DFT results

corundum-type In2S3 (start: r²SCAN, carriers: holes) was studied in G0W0 from r2SCAN, with spin-orbit coupling where it matters, averaged at 300 K, over all directions, where its average hole effective mass (G0W0) equals 0.90 m0.

GaAl3As4 in P-43m was studied in G0W0 from r2SCAN, with spin-orbit coupling where it matters, averaged at 300 K, over all directions, where its average hole effective mass (G0W0) equals 0.52 m0.